Computed values

HfSc2Zn6 [P6/mmm, #191] was studied in r²SCAN, where its E_above_hull equals 6 meV/atom, its cohesive energy (E_coh) equals 2.94 eV/atom, its DOS at EF equals 0.54 per eV per atom, its bare Sommerfeld coefficient equals 11.52 mJ/(mol K²), its ρ equals 7.23 g/cm3 and its formation enthalpy with spin-orbit coupling equals -0.361 eV/atom.
Within r²SCAN, AgNSc3 [Imma, #74] is found to have an E_above_hull of 0.0 meV/atom, a cohesive energy (E_coh) of 4.97 eV/atom, a DOS at EF of 0.84 per eV per atom, a bare Sommerfeld coefficient of 9.85 mJ/(mol K²) and a ρ of 4.97 g/cm3.
Within r2SCAN+rVV10, Bi6CaY5 [C2/m, #12] is found to have an E_above_hull of 14 meV/atom, a cohesive energy (E_coh) of 4.36 eV/atom, a DOS at EF of 0.20 per eV per atom, a bare Sommerfeld coefficient of 5.8 mJ/(mol K²), a ρ of 7.64 g/cm3 and a formation enthalpy with spin-orbit coupling of -1.092 eV/atom.
Sc3Ni2In [P4/mmm] was studied in r²SCAN, where its E_above_hull equals 22 meV/atom, its cohesive energy (E_coh) equals 4.46 eV/atom, its DOS at EF equals 0.61 per eV per atom, its bare Sommerfeld coefficient equals 8.64 mJ/(mol K²) and its ρ equals 5.69 g/cm3.
Within r2SCAN+rVV10, Te4V2Zn [I4_1/amd, #141] is found to have an E_above_hull of 59 meV/atom, a cohesive energy (E_coh) of 3.59 eV/atom, a DOS at EF of 0.16 per eV per atom, a bare Sommerfeld coefficient of 2.59 mJ/(mol K²), a ρ of 6.13 g/cm3 and a formation enthalpy with spin-orbit coupling of -0.504 eV/atom.
Pt5Sc4Zr [P4/mmm, #123] was studied in r²SCAN, where its E_above_hull equals 62 meV/atom, its cohesive energy (E_coh) equals 6.26 eV/atom, its DOS at EF equals 0.68 per eV per atom, its bare Sommerfeld coefficient equals 16.1 mJ/(mol K²), its ρ equals 11.57 g/cm3 and its formation enthalpy with spin-orbit coupling equals -1.214 eV/atom.
Hf2Pt4Zn3 [C2/m, #12] was studied in r²SCAN, where its E_above_hull equals 52 meV/atom, its cohesive energy (E_coh) equals 5.28 eV/atom, its DOS at EF equals 0.28 per eV per atom, its bare Sommerfeld coefficient equals 5.85 mJ/(mol K²), its ρ equals 15.61 g/cm3 and its formation enthalpy with spin-orbit coupling equals -0.832 eV/atom.
Ge6Ru7Y4 [Im-3m, #229] was studied in r²SCAN, where its E_above_hull equals 51 meV/atom, its cohesive energy (E_coh) equals 5.58 eV/atom, its DOS at EF equals 0.60 per eV per atom, its bare Sommerfeld coefficient equals 24.1 mJ/(mol K²) and its ρ equals 8.60 g/cm3.
AuCu2Sc4Zn [R-3m, #166] was studied in r²SCAN, where its E_above_hull equals 9 meV/atom, its cohesive energy (E_coh) equals 4.05 eV/atom, its DOS at EF equals 0.70 per eV per atom, its bare Sommerfeld coefficient equals 13.12 mJ/(mol K²), its ρ equals 6.57 g/cm3 and its formation enthalpy with spin-orbit coupling equals -0.466 eV/atom.
ErNiGe2 [Cmcm] was studied in r²SCAN, where its E_above_hull equals 6 meV/atom, its DOS at EF equals 0.37 per eV per atom, its bare Sommerfeld coefficient equals 3.52 mJ/(mol K²) and its ρ equals 8.96 g/cm3.
Co15V2Zr2 [R-3m, #166] was studied in r²SCAN, where its E_above_hull equals 49 meV/atom, its cohesive energy (E_coh) equals 4.91 eV/atom, its DOS at EF equals 0.81 per eV per atom, its bare Sommerfeld coefficient equals 36.1 mJ/(mol K²) and its ρ equals 8.37 g/cm3.
Within r²SCAN, CoFeVZn [F-43m, #216] is found to have an E_above_hull of 110 meV/atom, a cohesive energy (E_coh) of 3.94 eV/atom, a DOS at EF of 0.40 per eV per atom, a bare Sommerfeld coefficient of 3.76 mJ/(mol K²) and a ρ of 8.07 g/cm3.
CHfInZr [P-6m2, #187] was studied in r²SCAN, where its E_above_hull equals 0.0 meV/atom, its cohesive energy (E_coh) equals 6.34 eV/atom, its DOS at EF equals 0.25 per eV per atom, its bare Sommerfeld coefficient equals 2.32 mJ/(mol K²), its ρ equals 9.15 g/cm3 and its formation enthalpy with spin-orbit coupling equals -0.828 eV/atom.
Co2GaY [Pmma, #51] was studied in r²SCAN, where its E_above_hull equals 38 meV/atom, its cohesive energy (E_coh) equals 4.45 eV/atom, its DOS at EF equals 0.62 per eV per atom, its bare Sommerfeld coefficient equals 5.80 mJ/(mol K²) and its ρ equals 6.96 g/cm3.
Ca4Ga2Ge5 [P2/m, #10] was studied in r²SCAN, where its E_above_hull equals 62 meV/atom, its cohesive energy (E_coh) equals 3.60 eV/atom, its DOS at EF equals 0.23 per eV per atom, its bare Sommerfeld coefficient equals 5.9 mJ/(mol K²) and its ρ equals 4.35 g/cm3.
Within r²SCAN, BiNbNiSe3 [P2_1/m, #11] is found to have an E_above_hull of 90 meV/atom, a cohesive energy (E_coh) of 4.05 eV/atom, a DOS at EF of 0.38 per eV per atom, a bare Sommerfeld coefficient of 5.40 mJ/(mol K²), a ρ of 6.79 g/cm3 and a formation enthalpy with spin-orbit coupling of -0.568 eV/atom.
B3Cu2Ir3Pt [Amm2, #38] was studied in r²SCAN, where its E_above_hull equals 50 meV/atom, its cohesive energy (E_coh) equals 6.12 eV/atom, its DOS at EF equals 0.23 per eV per atom, its bare Sommerfeld coefficient equals 4.86 mJ/(mol K²), its ρ equals 15.09 g/cm3 and its formation enthalpy with spin-orbit coupling equals -0.169 eV/atom.
Ag4Au4Sn [I4/mmm, #139] was studied in r²SCAN, where its E_above_hull equals 47 meV/atom, its cohesive energy (E_coh) equals 3.20 eV/atom, its DOS at EF equals 0.27 per eV per atom, its bare Sommerfeld coefficient equals 5.67 mJ/(mol K²), its ρ equals 13.72 g/cm3 and its formation enthalpy with spin-orbit coupling equals -0.035 eV/atom.
InMn3Sb5 [P6/mmm, #191] was studied in r²SCAN, where its E_above_hull equals 208 meV/atom, its cohesive energy (E_coh) equals 2.76 eV/atom, its DOS at EF equals 0.47 per eV per atom, its bare Sommerfeld coefficient equals 9.99 mJ/(mol K²), its ρ equals 6.70 g/cm3 and its formation enthalpy with spin-orbit coupling equals -0.002 eV/atom.
Ni2CuZn [P4/mmm] was studied in r²SCAN, where its E_above_hull equals 30 meV/atom, its cohesive energy (E_coh) equals 3.76 eV/atom, its DOS at EF equals 0.59 per eV per atom, its bare Sommerfeld coefficient equals 5.60 mJ/(mol K²) and its ρ equals 9.12 g/cm3.
Within r²SCAN, CoPtW2 [I4/mmm, #139] is found to have an E_above_hull of 104 meV/atom, a cohesive energy (E_coh) of 6.61 eV/atom, a DOS at EF of 0.58 per eV per atom, a bare Sommerfeld coefficient of 5.44 mJ/(mol K²), a ρ of 18.08 g/cm3 and a formation enthalpy with spin-orbit coupling of -0.016 eV/atom.
Within r²SCAN, BiCaGa2 [P4/mmm, #123] is found to have an E_above_hull of 187 meV/atom, a cohesive energy (E_coh) of 2.83 eV/atom, a DOS at EF of 0.42 per eV per atom, a bare Sommerfeld coefficient of 4.00 mJ/(mol K²), a ρ of 6.67 g/cm3 and a formation enthalpy with spin-orbit coupling of -0.306 eV/atom.
Within r²SCAN, GeIr5Sc6 [Immm, #71] is found to have an E_above_hull of 66 meV/atom, a cohesive energy (E_coh) of 6.33 eV/atom, a DOS at EF of 0.27 per eV per atom, a bare Sommerfeld coefficient of 7.7 mJ/(mol K²), a ρ of 10.65 g/cm3 and a formation enthalpy with spin-orbit coupling of -1.005 eV/atom.
Ca3Ni7Sn2 [R-3m, #166] was studied in r²SCAN, where its E_above_hull equals 154 meV/atom, its cohesive energy (E_coh) equals 3.94 eV/atom, its DOS at EF equals 0.51 per eV per atom, its bare Sommerfeld coefficient equals 14.4 mJ/(mol K²), its ρ equals 6.45 g/cm3 and its formation enthalpy with spin-orbit coupling equals -0.163 eV/atom.